Formula & Symmetry & Functional & Volume [Å³/atom] \\
\hline
AgCo₂O₄ & Imma & r2SCAN+U & 10 \\
Zn₅GaAl₂ & Immm & r²SCAN & 16 \\
BiTeO4 & C2 & r²SCAN & 14 \\
Ba₂Ga₃Si & P6̄m2 & r²SCAN & 28 \\
Ca3MgCu2 & P4/mmm & BEEF-vdW & 26 \\
Na₄CuPt₃O₈ & C2/m & r²SCAN & 12 \\
Ga₃AlO₃ & C2/m & r²SCAN & 12 \\
V₂RhPt & P4/mmm & HISS & 13 \\